Simulation summary

r²SCAN+rVV10 gives a stack of two NiC4N2H8O4 monolayers an interfacial work of separation of 0.560 J m-2, an interlayer shear stiffness of 20.4 GPa/nm and a gap between the layers' outermost nuclei of 1.24 Å. r²SCAN+rVV10 predicts that In3SbTe2 (Immm) has a shear modulus of 27 GPa and an elastic modulus of 69 GPa.